Simulation summary

Ag2MnAlTe4 (space group I-4), T = 300 K; r²SCAN+rVV10 (remark: metallic, and in good metals electrons carry most of the heat; the lattice part leaves out scattering by electrons, so may be too high); κL,a 1.6 W m⁻¹ K⁻¹; lattice thermal conductivity along [010] 1.6 W m⁻¹ K⁻¹; lattice thermal conductivity κl in the c direction 1.8 W m⁻¹ K⁻¹
CdIn2Se4 (space group I-42m), at 600 K; r²SCAN+rVV10; κL,a 2.2 W m⁻¹ K⁻¹; lattice thermal conductivity along [010] 2.2 W m⁻¹ K⁻¹; lattice thermal conductivity κl in the c direction 1.5 W m⁻¹ K⁻¹
FePS (space group Pmn21), T = 300 K; DFT (r2SCAN) (remark: metallic, and in good metals electrons carry most of the heat; the lattice part leaves out scattering by electrons, so may be too high); κ_lat 44 W m⁻¹ K⁻¹; κ_lat without phonon-isotope scattering 46 W m⁻¹ K⁻¹; lattice thermal conductivity including grain-boundary scattering (100 nm grains) 26 W m⁻¹ K⁻¹; phononic thermal diffusivity 17 mm²/s; constant-volume heat capacity 2.54 MJ/(m³ K); heat-capacity-weighted phonon–phonon linewidth in per cent of frequency 0.22
BaMnRhO6 (space group P312), T = 300 K; DFT (r2SCAN); κL,a 6.4 W m⁻¹ K⁻¹; lattice thermal conductivity along [010] 6.4 W m⁻¹ K⁻¹; lattice thermal conductivity κl in the c direction 3.1 W m⁻¹ K⁻¹
infinite-layer LaNiO2, T = 300 K; r²SCAN+U; κ_lat 6.9 W m⁻¹ K⁻¹; κ_lat without phonon-isotope scattering 7.0 W m⁻¹ K⁻¹; lattice thermal conductivity including grain-boundary scattering (100 nm grains) 5.5 W m⁻¹ K⁻¹; phononic thermal diffusivity 2.5 mm²/s; constant-volume heat capacity 2.70 MJ/(m³ K); heat-capacity-weighted phonon–phonon linewidth in per cent of frequency 3.5
CdSnSbAs (space group I212121), at 300 K; r²SCAN+rVV10; κL,a 4.6 W m⁻¹ K⁻¹; lattice thermal conductivity along [010] 4.9 W m⁻¹ K⁻¹; lattice thermal conductivity κl in the c direction 4.3 W m⁻¹ K⁻¹
K3B6O10Cl (space group R3m), at 600 K; DFT (r2SCAN); κ_lat 1.3 W m⁻¹ K⁻¹; κ_lat without phonon-isotope scattering 1.4 W m⁻¹ K⁻¹; lattice thermal conductivity including grain-boundary scattering (100 nm grains) 1.3 W m⁻¹ K⁻¹; phononic thermal diffusivity 0.51 mm²/s; constant-volume heat capacity 2.60 MJ/(m³ K)
Ge2V2O7 (space group C2/c), at 600 K; r²SCAN+U; κL,a 2.6 W m⁻¹ K⁻¹; lattice thermal conductivity along [010] 3.0 W m⁻¹ K⁻¹; lattice thermal conductivity κl in the c direction 3.0 W m⁻¹ K⁻¹
Cu2NiSnO4 (space group P2/m), T = 300 K; r²SCAN+U; κL,a 15 W m⁻¹ K⁻¹; lattice thermal conductivity along [010] 17 W m⁻¹ K⁻¹; lattice thermal conductivity κl in the c direction 34 W m⁻¹ K⁻¹
BaYCuCoO5 (space group P4mm), T = 600 K; r²SCAN+U; κ_lat 2.6 W m⁻¹ K⁻¹; κ_lat without phonon-isotope scattering 2.6 W m⁻¹ K⁻¹; lattice thermal conductivity including grain-boundary scattering (100 nm grains) 2.2 W m⁻¹ K⁻¹; phononic thermal diffusivity 0.83 mm²/s; constant-volume heat capacity 3.11 MJ/(m³ K); heat-capacity-weighted phonon–phonon linewidth in per cent of frequency 6.4
Pt (space group Fm-3m), at 600 K; DFT (r2SCAN) (remark: metallic, and in good metals electrons carry most of the heat; by r2SCAN, their part is 79 W/(m K) at 300 K; the lattice part leaves out scattering by electrons, so may be too high); κ_lat 4.3 W m⁻¹ K⁻¹; κ_lat without phonon-isotope scattering 4.3 W m⁻¹ K⁻¹; lattice thermal conductivity including grain-boundary scattering (100 nm grains) 3.7 W m⁻¹ K⁻¹; phononic thermal diffusivity 1.6 mm²/s; constant-volume heat capacity 2.69 MJ/(m³ K); heat-capacity-weighted phonon–phonon linewidth in per cent of frequency 4.4
LiScF4 (space group I41/a), T = 300 K; DFT (r2SCAN); κ_lat 5.2 W m⁻¹ K⁻¹; κ_lat without phonon-isotope scattering 5.2 W m⁻¹ K⁻¹; lattice thermal conductivity including grain-boundary scattering (100 nm grains) 4.3 W m⁻¹ K⁻¹; phononic thermal diffusivity 1.6 mm²/s; constant-volume heat capacity 3.24 MJ/(m³ K); heat-capacity-weighted phonon–phonon linewidth in per cent of frequency 3.4
BiMnSbO6 (space group P-31c), T = 300 K; r²SCAN+U; κ_lat 5.7 W m⁻¹ K⁻¹; κ_lat without phonon-isotope scattering 5.7 W m⁻¹ K⁻¹; lattice thermal conductivity including grain-boundary scattering (100 nm grains) 4.3 W m⁻¹ K⁻¹; phononic thermal diffusivity 2.3 mm²/s; constant-volume heat capacity 2.46 MJ/(m³ K); heat-capacity-weighted phonon–phonon linewidth in per cent of frequency 1.1
AgCd2GaTe4 (space group I-42m), T = 300 K; r²SCAN+rVV10; κL,a 2.0 W m⁻¹ K⁻¹; lattice thermal conductivity along [010] 2.0 W m⁻¹ K⁻¹; lattice thermal conductivity κl in the c direction 2.1 W m⁻¹ K⁻¹
durangite (NaAl(AsO4)F), T = 600 K; DFT (r2SCAN); κL,a 3.3 W m⁻¹ K⁻¹; lattice thermal conductivity along [010] 3.3 W m⁻¹ K⁻¹; lattice thermal conductivity κl in the c direction 2.7 W m⁻¹ K⁻¹
MoO3 (space group P63), T = 300 K; DFT (r2SCAN); κL,a 7.6 W m⁻¹ K⁻¹; lattice thermal conductivity along [010] 7.6 W m⁻¹ K⁻¹; lattice thermal conductivity κl in the c direction 8.7 W m⁻¹ K⁻¹
ordered Mg0.75Hg0.25S (space group Pmn21), T = 300 K; DFT (r2SCAN); κ_lat 4.1 W m⁻¹ K⁻¹; κ_lat without phonon-isotope scattering 4.2 W m⁻¹ K⁻¹; lattice thermal conductivity including grain-boundary scattering (100 nm grains) 2.4 W m⁻¹ K⁻¹; phononic thermal diffusivity 2.6 mm²/s; constant-volume heat capacity 1.58 MJ/(m³ K); heat-capacity-weighted phonon–phonon linewidth in per cent of frequency 1.8
Tl2Nb6VCl18 (space group R-3), at 300 K; r²SCAN+U; κL,a 0.35 W m⁻¹ K⁻¹; lattice thermal conductivity along [010] 0.35 W m⁻¹ K⁻¹; lattice thermal conductivity κl in the c direction 0.42 W m⁻¹ K⁻¹
InSe (space group Pnnm), T = 600 K; r²SCAN+rVV10; κ_lat 1.9 W m⁻¹ K⁻¹; κ_lat without phonon-isotope scattering 1.9 W m⁻¹ K⁻¹; lattice thermal conductivity including grain-boundary scattering (100 nm grains) 1.4 W m⁻¹ K⁻¹; phononic thermal diffusivity 1.2 mm²/s; constant-volume heat capacity 1.56 MJ/(m³ K); heat-capacity-weighted phonon–phonon linewidth in per cent of frequency 3.5
YFeTeO6 (space group P-31c), T = 300 K; r²SCAN+U; κ_lat 9.5 W m⁻¹ K⁻¹; κ_lat without phonon-isotope scattering 9.5 W m⁻¹ K⁻¹; lattice thermal conductivity including grain-boundary scattering (100 nm grains) 5.9 W m⁻¹ K⁻¹; phononic thermal diffusivity 3.8 mm²/s; constant-volume heat capacity 2.48 MJ/(m³ K); heat-capacity-weighted phonon–phonon linewidth in per cent of frequency 1.3
AgMg2InSe4 (space group I-42m), T = 300 K; r²SCAN+rVV10; κL,a 2.1 W m⁻¹ K⁻¹; lattice thermal conductivity along [010] 2.1 W m⁻¹ K⁻¹; lattice thermal conductivity κl in the c direction 1.7 W m⁻¹ K⁻¹
CoAsS (space group Pmn21), at 300 K; DFT (r2SCAN); κL,a 44 W m⁻¹ K⁻¹; lattice thermal conductivity along [010] 35 W m⁻¹ K⁻¹; lattice thermal conductivity κl in the c direction 40 W m⁻¹ K⁻¹
CuMnHfSe4 (space group Imma), at 300 K; DFT (r2SCAN) (remark: metallic, and in good metals electrons carry most of the heat; the lattice part leaves out scattering by electrons, so may be too high); κL,a 3.3 W m⁻¹ K⁻¹; lattice thermal conductivity along [010] 2.6 W m⁻¹ K⁻¹; lattice thermal conductivity κl in the c direction 2.2 W m⁻¹ K⁻¹
Sr2MnAsO6 (space group I4/m), T = 600 K; r²SCAN+U; κL,a 3.2 W m⁻¹ K⁻¹; lattice thermal conductivity along [010] 3.2 W m⁻¹ K⁻¹; lattice thermal conductivity κl in the c direction 2.1 W m⁻¹ K⁻¹